When LiBO2 (P21/c) is measured, the density is 2.18 g/cm³. r²SCAN+rVV10 predicts that lithium metaborate (LiBO₂) (space group Iba2) (without spin polarization) has a density of 2.26 g/cm³ and a cohesive energy of 5.96 eV/atom.